- half-Heusler ScAuSn [F-43m], (311) surface, ending in half a plane of Au over Sn, from the bulk band edges: HSE06 hybrid DFT surface electron affinity 3.80 eV